Computed values

We ran r2SCAN on Li4Sr3Ge2N6 in C2/m, no. 12 and found that its average phonon frequency of the Li atoms is 426 cm^-1, its average phonon frequency of the Sr atoms is 125 cm^-1, its average phonon frequency of the Ge atoms is 260 cm^-1 and its average phonon frequency of the N atoms is 443 cm^-1.

We ran r2SCAN+rVV10 on C24H26Cl2CoN4O16 in P-1, no. 2 and found that its density of states effective mass for electrons is 4.1 m₀, its Nc at 300 K is 2.1e+20 cm^-3, its energy offset of the next same-spin conduction band is 0.30 eV, its opposite-spin CB edge relative to the overall CB minimum is 0.26 eV, its effective mass (holes) is 5.1 m₀ and its hole DOS effective mass is 5.3 m₀.

We ran r2SCAN on BaRh3In2 in P6/mmm and found that its dNN(Rh–In) is 2.68 Å and its dNN(Ba–In) is 3.43 Å.

When LiSrCoF6 in P2_1/c, no. 14 is calculated with r2SCAN+U, the enthalpy of formation is -3.1 eV per atom.

When Rb4RhSbCl12 in P4/mmm is calculated with r2SCAN+rVV10, the average atomic basin volume of rubidium from Bader analysis is 26.7 Å³, the average atomic basin volume of rhodium from Bader analysis is 13.2 Å³, the average atomic basin volume of antimony from Bader analysis is 12.2 Å³ and the average atomic basin volume of chlorine from Bader analysis is 29.4 Å³.

When Y4Pd3Ag in Pmm2, no. 25 is calculated with r2SCAN, the shear modulus G is 25.9 GPa, the Young modulus is 70.5 GPa, the Poisson ratio is 0.36, the theoretical density is 7.10 g/cm³, the modulus of hydrostatic compression is 82.1 GPa and the A^U is 0.32.

Measurements on BaTe (Fm-3m) find a cohesive energy of 707 kJ/mol (heats of formation), a density of 5.13 g/cm³ (298 K) and a formation enthalpy of -269.6 kJ/mol. We ran r2SCAN+rVV10 on BaTe in P6_3/mmc, no. 194 and found that its convex hull distance ΔE_hull is 81 meV atom⁻¹, its cohesive energy of the solid is 4.40 eV per atom, its theoretical density is 5.04 g/cm³ and its SOC-corrected formation energy is -2.026 eV per atom.

We ran r2SCAN on PrYbS3 in Cmcm, no. 63 (300 K) and found that its median vg (heat carriers, lowest-κ direction) is 1.4 km/s and its median lifetime of heat-carrying phonons along the direction of lowest thermal conductivity is 9.1 ps.